r2SCAN predicts that ZnCuNi3La (No. 10) has a C11 of 195 GPa, a C12 of 89.2 GPa, a C13 of 88.3 GPa, a C22 of 230 GPa, a C23 of 87.8 GPa and a C33 of 177 GPa.
r2SCAN predicts that AuSc2S (No. 63) has a C11 of 142 GPa, a C12 of 52.0 GPa, a C13 of 101 GPa, a C22 of 207 GPa, a C23 of 82.2 GPa and a C33 of 144 GPa.
r2SCAN predicts that MgAg2GeS4 (No. 82) has a C16 of 0.1 GPa.
r2SCAN predicts that W2ScYC3 (No. 8) has a C11 of 307 GPa, a C12 of 107 GPa, a C13 of 151 GPa, a C22 of 317 GPa, a C23 of 71.5 GPa and a C33 of 418 GPa.
r²SCAN+U gives Co2Ti3Sb(PO4)6 (P1) a C24 of -3.3 GPa, a C25 of -5.6 GPa, a C26 of -14.2 GPa, a C34 of -15.8 GPa, a C35 of -21.9 GPa and a C36 of -10.4 GPa.
r2SCAN gives MgNi9Sb2 (P4/mmm) a C11 of 268 GPa, a C12 of 123 GPa, a C13 of 133 GPa, a C33 of 240 GPa, a C44 of 105 GPa and a C66 of 100 GPa.
r2SCAN predicts that MgCrO4 (C2/m) has a C46 of -3.1 GPa.
r2SCAN predicts that Sc3BSb (Pm-3m) has a C11 of 207 GPa, a C12 of 28.3 GPa and a C44 of 63.5 GPa.
r²SCAN+U+rVV10 predicts that Mo2MnO8 (No. 2) has a C11 of 126 GPa, a C12 of 46.0 GPa, a C13 of 15.3 GPa, a C22 of 219 GPa, a C23 of 16.6 GPa and a C33 of 37.7 GPa.
r2SCAN predicts that Cr2Sr6Li2ON8 (No. 2) has a C11 of 137 GPa, a C12 of 51.9 GPa, a C13 of 50.9 GPa, a C22 of 184 GPa, a C23 of 70.7 GPa and a C33 of 99.1 GPa.
r2SCAN predicts that LaCoZn (C2/m) has a C46 of 12.3 GPa.
r²SCAN+rVV10 predicts that C10H4O9Sr2 (No. 15) has a C44 of 13.4 GPa, a C55 of 17.1 GPa, a C66 of 31.0 GPa, a C15 of -21.9 GPa, a C25 of -5.5 GPa and a C35 of -4.0 GPa.
r2SCAN predicts that Ti3NSe (No. 63) has a C44 of 75.2 GPa, a C55 of 99.2 GPa and a C66 of 116 GPa.
r2SCAN gives Ir2Mg3La4 (No. 10) a C44 of 25.4 GPa, a C55 of 25.2 GPa, a C66 of 24.0 GPa, a C15 of 1.7 GPa, a C25 of 2.0 GPa and a C35 of 2.0 GPa.
r2SCAN predicts that Zn3Ta4 (No. 191) has a C11 of 378 GPa, a C12 of 92.2 GPa, a C13 of 95.5 GPa, a C33 of 365 GPa and a C44 of 95.6 GPa.
r²SCAN+rVV10 gives C2H4N4S (No. 14) a C46 of -1.4 GPa.
r2SCAN predicts that henmilite Ca2Cu[B(OH)4]2(OH)4 (P-1) has a C44 of 29.9 GPa, a C55 of 27.5 GPa, a C66 of 25.0 GPa, a C14 of -10.0 GPa, a C15 of -1.7 GPa and a C16 of -1.7 GPa.
r²SCAN+rVV10 gives Rb2Ba3Cu2Sb2S10 (C2/m) a C11 of 54.3 GPa, a C12 of 24.8 GPa, a C13 of 23.8 GPa, a C22 of 56.4 GPa, a C23 of 25.7 GPa and a C33 of 64.3 GPa.
r2SCAN gives Ga2Ag4Ca3 (No. 12) a C44 of 18.2 GPa, a C55 of 23.0 GPa, a C66 of 18.3 GPa, a C15 of -7.6 GPa, a C25 of -10.9 GPa and a C35 of -11.0 GPa.
r²SCAN+rVV10 predicts that BiAuMg (No. 216) has a C11 of 96.5 GPa, a C12 of 61.8 GPa and a C44 of 27.3 GPa.
r2SCAN gives Mn3Sm2Sb4S12 (No. 2) a C44 of 27.8 GPa, a C55 of 21.4 GPa, a C66 of 28.0 GPa, a C14 of 1.2 GPa, a C15 of -13.0 GPa and a C16 of -4.0 GPa.
r²SCAN+U gives Mn6O11F (No. 5) a C46 of 37.6 GPa.
r2SCAN gives Sn4RhNiLa2 (No. 38) a C55 of 41.8 GPa and a C66 of 36.4 GPa.
r2SCAN gives Zn2ScY2 (No. 127) a C11 of 94.5 GPa, a C12 of 58.0 GPa, a C13 of 43.6 GPa, a C33 of 93.9 GPa, a C44 of 34.2 GPa and a C66 of 43.9 GPa.